First-principles data

When ZrPd$_{15}$Sn$_{4}$ [P4/mmm] is calculated with DFT (r2SCAN), the real part ε$_{1}$ of the complex permittivity for 633 nm light is -6.3 and the imaginary relative permittivity (2nk) at 633 nm is 35.
When Tl$_{2}$Y$_{2}$TiS$_{6}$ [C2/m] is calculated with r²SCAN+rVV10, the first-neighbor distance r(Ti–S) is 2.47 angstrom, the first-neighbor distance r(Y–S) is 2.72 angstrom and the first-neighbor distance r(Tl–S) is 3.11 angstrom.
We ran DFT (r2SCAN) on ScHfSbO$_{6}$ [P312] and found that its density is 6.718 g/cm^3, its average nearest-neighbor distance is 2.023 angstrom, its cell length a is 5.263 angstrom, its c is 4.547 angstrom and its mean Sc-site bond distance (CN = 6) is 2.164 angstrom.
When a film of iridium (110) on trigonal lanthanum oxide (0001) is calculated with r²SCAN+rVV10, the shortest interatomic distance across the interface is 2.06 angstrom and the potential step due to the interface dipole is 1.23 eV.
We ran r²SCAN with HSE06 band edges on a Sb$_{Te}$ center in Cu$_{2}$TiTe$_{3}$ [C2/m] (Wyckoff position 4i (0.25, 0, 0.21)) and found that its acceptor ionization energy (-1/0) is 0.01 eV and its E$_{CBM}$ - E(-1/0) is 0.38 eV.
We ran Stillinger-Weber (force field) on Hg$_{2}$ZnSTe$_{2}$ [I$\bar{4}$m2] and found that its C44 is 21.36 GPa, its ν$_{H}$ is 0.348, its v$_{L}$ (polycrystal) is 3.197 km s⁻¹, its transverse elastic wave velocity in the polycrystal is 1.545 km s⁻¹ and its Debye temperature derived from elastic moduli is 168.6 K.
We ran DFT-PBEsol on CaIrSn [P4/nmm] (at 6 GPa) and found that its lowest Γ-point phonon frequency excluding acoustic modes (imaginary reported as negative) is 91.62 cm-1.
We ran hybrid DFT (HSE06) on TaO [Fm$\bar{3}$m] and found that its calculated band gap is 0.0 eV.
We ran MS2 on Zr$_{2}$MoPd [Fm$\bar{3}$m] and found that its formation energy per atom is -0.4 eV/atom.
When Ba$_{3}$B$_{2}$S$_{6}$ [C2/m] is calculated with r²SCAN+rVV10, the V/N is 26 Å^3/atom.
When CaNi6Ge4 [P-6m2] is calculated with DFT (r2SCAN), the calcium 3d density of states at the Fermi energy per eV per calcium atom is 0.34, the nickel 3d density of states at the Fermi energy per eV per nickel atom is 0.45, the germanium 4s density of states at the Fermi energy per eV per germanium atom is 0.027 and the germanium 4p density of states at the Fermi energy per eV per germanium atom is 0.31.
We ran DFT (r2SCAN) on Li$_{2}$InGaO$_{4}$ [I$\bar{4}$] (at p = 12 GPa) and found that its calculated band gap is 3.0 eV.
We ran SCAN0 on In$_{3}$GaAs$_{3}$Sb [Pmm2] and found that its calculated lowest direct bandgap is 1.011 eV.
When Hg$_{3}$Sb$_{2}$Br$_{2}$ [P$\bar{1}$] is calculated with r²SCAN+rVV10, the energy offset between the first and second valence bands is 1.20 eV.
We ran DFT (r2SCAN) on SrPd$_{2}$Zn$_{2}$ [I4/mmm] and found that its formation energy per atom is -0.6 eV/atom.
We ran DFT (r2SCAN) on Mg$_{2}$ZnSe$_{2}$S [Cmc2$_{1}$] (temperature: 300 K) and found that its intragranular κ$_{lat}$ along the a axis (grain size 100 nm) is 4.5 W/m-K, its grain-interior phonon thermal conductivity parallel to b at 100 nm grain size is 4.8 W/m-K and its lattice thermal conductivity along the c axis within a single 100 nm grain is 5.4 W/m-K.
When Rb$_{2}$NpF$_{6}$ [Cmcm] is calculated with hybrid DFT (HSE06), the calculated minimum direct band gap is 3.97 eV.
When FeRh2Ag [P4/mmm] is calculated with DFT-PBEsol (remark: not the ground state), the formation energy per atom is 0.1 eV/atom.
We ran r²SCAN+rVV10 on CsSn$_{15}$Te$_{15}$F [P1] and found that its formation energy per atom is -0.4 eV/atom.
When 1L-Mo$_{x}$W$_{1-x}$S$_{2}$ (x = 0.75)/1L-MoTeSe is calculated with r²SCAN+rVV10, the interlayer adhesion energy is 17.60 meV/Å², the interface spacing is 3.442 angstrom and the interface dipole barrier is -0.004 eV.
When N substituting for C at the Ti(0001)/4H-SiC(0001) interface (incorporated dose: 3.05x10^14 at/cm2) is calculated with DFT (r2SCAN) (remark: carriers limit the shift; an idealized interface; this method failed its lab check on Si and Ge), the Δφ$_{Bn}$, doped minus clean interface is -0.40 eV.
When La$_{2}$ZnHgHf$_{2}$As$_{6}$ [Pm] is calculated with hybrid DFT (HSE06), the formation energy per atom is -1.0 eV/atom.
We ran SevenNet-l3i5 (machine-learned potential) on Cd$_{3}$Zn$_{2}$Se$_{3}$STe [Cm] and found that its transverse elastic wave velocity in the polycrystal is 1.787 km s⁻¹ and its Debye temperature derived from elastic moduli is 197.9 K.
We ran DFT (r2SCAN) on CaLaAuIn [F-43m] and found that its incompressibility is 54 GPa.
We ran DFT (r2SCAN) on MgPdF6 [R-3] (at 300 K) and found that its median mean free path of heat-carrying phonons is 40 nm, its median speed of heat-carrying phonons is 3.2 km s⁻¹ and its median τ$_{ph}$ (heat carriers) is 12 ps.
We ran PET-OMat-S+D3(BJ) (machine-learned potential) on In$_{7}$NP$_{3}$As$_{3}$ [R3m] and found that its lowest Γ-point phonon frequency excluding acoustic modes (imaginary reported as negative) is 25.57 cm-1.
We ran r²SCAN with spin–orbit coupling on holes in half-Heusler NbRhSn (remark: The undoped crystal's own electrons and holes change the coefficient by 10 μV/K or more up to 10¹⁹ per cm³ at 900 K, and the second set's often at heavier doping and lower temperature too. Those values hang on the gap, and on giving electrons and holes the same relaxation time. HSE06 gives these bands a gap of 1.28 eV) and found that its thermoelectric power (TEP) at 300 K with doping of 1e+18 per cubic centimetre is 550 μV K⁻¹, its thermoelectric power (TEP) at 300 K with doping of 1e+19 per cubic centimetre is 355 μV K⁻¹, its thermoelectric power (TEP) at 300 K with doping of 1e+20 per cubic centimetre is 188 μV K⁻¹ and its thermoelectric power (TEP) at 300 K with doping of 1e+21 per cubic centimetre is 107 μV K⁻¹.
When Ti$_{5}$VN$_{6}$ [C2/m] is calculated with DFT (r2SCAN), the V/N is 9 Å^3/atom.
We ran r²SCAN+rVV10 on Sn(CH$_{3}$)$_{2}$(SCN)$_{2}$ [Pmmn] and found that its formation energy per atom is 0.0 eV/atom.
We ran PET-MAD-S 1.6 (machine-learned potential) on Al$_{5}$AsSb$_{4}$ [R3m] (-2.4% (0001) biaxial strain) and found that its direction-averaged lattice contribution to the thermal conductivity at 300 K is 30.30 W/m-K, its phonon thermal conductivity κ$_{ph}$ in the plane normal to c at 300 K is 32.67 W/m-K and its direction-averaged lattice contribution to the thermal conductivity at 300 K with every element isotopically pure is 30.79 W/m-K.
When the HfSiS (001)/barium oxide (100) interface is calculated with r²SCAN+rVV10 with HSE06 band edges (remark: this method failed a lab check: a barrier's change between two metals on one substrate), the electron Schottky barrier is 2.55 eV and the hole Schottky barrier is 0.679 eV.
We ran DFT (r2SCAN) on a (101) film of Nb$_{5}$Al$_{3}$ (~11 Å thick, outermost Nb replaced by Ta) and found that its calculated band gap is 0.0 eV.